Simulation summary

r2SCAN predicts that rhombohedral Ge1 Si7 in R3m, rhombohedral has a net spin moment of 0.00 μB per atom.
r2SCAN gives monoclinic Nb1 Ti3 Zr1 in C2/m, monoclinic a net spin moment of 0.00 μB per atom.
r2SCAN gives tetragonal Am2 Au1 Pd3 Si4 in P-4m2, tetragonal a net spin moment of 0.00 μB per atom.
WC predicts that tetragonal Mn1 Pt3 in P4/mmm, tetragonal (remark: not the ground state) has a net spin moment of 0.91 μB per atom. Experimentally, Mn1 Pt3 (Cu3Au type, Pm-3m) has a saturation moment per atom of 1.01 μB (0 K, ordered state).
r2SCAN gives tetragonal Co2 Si3 in P-4c2, tetragonal a net spin moment of 0.20 μB per atom.
r2SCAN predicts that rhombohedral Al1 Co3 Sc2 in R-3m, rhombohedral (remark: the magnetic order is undecided) has a net spin moment of 0.00 μB per atom.
r2SCAN+U predicts that orthorhombic F5 O1 Ti2 in Imm2, orthorhombic has a net spin moment of 0.12 μB per atom.
r2SCAN gives Sc6FeAl2 in P-62m a net spin moment of 0.09 μB per atom.
PBEsol gives full-Heusler MnNi₂Al a net spin moment of 1.00 μB per atom.
r2SCAN predicts that tetragonal Mn2 Si2 Th1 in I4/mmm, tetragonal (parallel spins) has a net spin moment of 0.87 μB per atom.
r2SCAN gives tetragonal Ca1 Co8 Sn4 Sr1 in I422, tetragonal a net spin moment of 0.98 μB per atom.
r2SCAN predicts that MoMn4C2 in Cmcm has a net spin moment of 0.00 μB per atom.
r2SCAN gives tetragonal dysprosium orthoarsenate in I4₁/amd, tetragonal (remark: 4f moments left out) a net spin moment of 0.00 μB per atom.
AM05 predicts that marokite (CaMn₂O₄) (remark: in its own antiferromagnetic order) has a net spin moment of 0.00 μB per atom.
r2SCAN gives monoclinic As4 Cr3 Ni1 in P2/m, monoclinic a net spin moment of 0.55 μB per atom.
LDA predicts that orthorhombic Co1 Cu3 Pt2 in Pmmm, orthorhombic ((001)-plane biaxial strain: +1.5%) has a net spin moment of 0.38 μB per atom.